compound, space group, theory, result
monoclinic RuKH₂Br₈, C2/m, r2SCAN+rVV10, electron effective mass along the b axis 0.50 m0; conduction-band effective mass along a 2.9 m0; effective electron mass along c* 44 m0
triclinic AlInCdTeSe₃, P1, r2SCAN+rVV10, electron effective mass at 13° from [11−1] 0.16 m0; electron effective mass at 14° from [1−10] 0.20 m0; electron effective mass at 15° from [111] 0.22 m0
triclinic FeHgHF₆, P1, r2SCAN+U, electron effective mass at 17° from [1−10] 0.76 m0; me* (17° from c*) 0.92 m0; electron effective mass at 16° from [11−1] 1.0 m0
Ac2NiSnO6, P21/c, r2SCAN+U, effective electron mass along c* 1.1 m0; electron effective mass along the b axis 1.5 m0; conduction-band effective mass along a 1.7 m0
monoclinic IrNiCa₂O₆, C2/m, r2SCAN+U, electron effective mass along the b axis 0.87 m0; conduction-band effective mass along a 8.4 m0
orthorhombic Na₃NO₄, Pbca, DFT (r2SCAN), conduction-band effective mass along a 0.53 m0; electron effective mass along the b axis 0.53 m0; c-axis electron effective mass 0.55 m0
hexagonal KGeAs, P6₃mc, r2SCAN+rVV10, electron eff. mass (ab plane) 0.11 m0; c-axis electron effective mass 0.18 m0
C6H2CaO4S, Pbcm, r2SCAN+rVV10, conduction-band effective mass along a 2.0 m0; c-axis electron effective mass 4.0 m0; electron effective mass along the b axis 11 m0
tetragonal ordered Cd₀.₅Zn₀.₅S, I-42d, DFT (r2SCAN), electron eff. mass (ab plane) 0.18 m0; c-axis electron effective mass 0.19 m0
monoclinic Mn₃CoMgO₈, C2/m, r2SCAN+U, electron effective mass along the b axis 1.0 m0; electron mass 3° off the c-axis 2.9 m0; mn* at 3° to the bc-plane normal 19 m0
LiAgPdF5, C2/c, DFT (r2SCAN), electron effective mass along the b axis 6.5 m0; electron effective mass me* at 2° from a 8.7 m0
CaPb2P2, P63/mmc, r2SCAN+rVV10, electron eff. mass (ab plane) 0.26 m0; c-axis electron effective mass 0.33 m0
tetragonal AuFr₂Cl₅, I4mm, r2SCAN+rVV10, electron eff. mass (ab plane) 2.0 m0
orthorhombic PtZnMgO₄, Imma, DFT (r2SCAN), conduction-band effective mass along a 0.45 m0; c-axis electron effective mass 0.45 m0; electron effective mass along the b axis 0.61 m0
monoclinic VKO₂F₂, P2₁/m, DFT (r2SCAN), electron effective mass along the b axis 0.83 m0
orthorhombic PdLa₂Se₃, Pnma, r2SCAN+rVV10, electron effective mass along the b axis 0.67 m0; conduction-band effective mass along a 1.4 m0; c-axis electron effective mass 2.1 m0
trigonal Ge₃Si₂O₂₅P₆, P-31c, DFT (r2SCAN), electron eff. mass (ab plane) 0.73 m0; c-axis electron effective mass 0.59 m0
Rb3Np3ZrSe8, R-3m, r2SCAN+rVV10, electron eff. mass (ab plane) 0.42 m0; c-axis electron effective mass 1.6 m0
Cs2USCl5, I4mm, r2SCAN+U, electron eff. mass (ab plane) 6.3 m0
SrRhH5, Pbcm, DFT (r2SCAN), c-axis electron effective mass 0.52 m0; electron effective mass along the b axis 1.4 m0; conduction-band effective mass along a 7.2 m0
triclinic RhPbRb₂Cl₈, P-1, r2SCAN+rVV10, electron effective mass along the b axis 1.1 m0
monoclinic Ge₂VO₆, P2₁/c, r2SCAN+U, electron effective mass along the b axis 2.6 m0; c-axis electron effective mass 5.0 m0; me* (⊥ bc) 11 m0
hexagonal CrBeNd₃S₇, P6₃, DFT (r2SCAN), electron eff. mass (ab plane) 9.0 m0; c-axis electron effective mass 1.6 m0
YbY2S4, I-42d, DFT (r2SCAN), electron eff. mass (ab plane) 0.60 m0; c-axis electron effective mass 0.69 m0
SrCdBiF, P4/nmm, r2SCAN+rVV10, electron eff. mass (ab plane) 0.12 m0; c-axis electron effective mass 0.34 m0
rhombohedral HfH₂Se, R3m, DFT (r2SCAN), electron eff. mass (ab plane) 0.39 m0; c-axis electron effective mass 0.56 m0
Cu4(NH3)(CN2)2, P63mc, DFT (r2SCAN), electron eff. mass (ab plane) 1.7 m0; c-axis electron effective mass 0.88 m0
tetragonal InRa₂O₃Cl, P4/nmm, DFT (r2SCAN), electron eff. mass (ab plane) 0.28 m0; c-axis electron effective mass 0.52 m0
Sr2Co(OH)6, P21/c, r2SCAN+U, electron effective mass along the b axis 27 m0
AgTaF6, P-31c, DFT (r2SCAN), electron eff. mass (ab plane) 4.9 m0; c-axis electron effective mass 3.8 m0
C24H40O2, P-1, r2SCAN+rVV10, electron effective mass at 15° from [101] 5.4 m0; electron effective mass me* at 20° from a 12 m0; conduction-band effective mass at 16° to the b direction 19 m0
Ba3(SH)4S, P-3m1, r2SCAN+rVV10, electron eff. mass (ab plane) 0.70 m0; c-axis electron effective mass 2.9 m0